Simulation summary

dialuminum tritelluride [Cc], carriers: holes / full matrix elements in PBEsol, on HSE06's bands / μp (full-matrix-element calculation): 100 cm2/V·s
wurtzite beryllium selenide [P6_3mc] / full matrix elements in PBEsol, on HSE06's bands / μp (full-matrix-element calculation): 320 cm2/V·s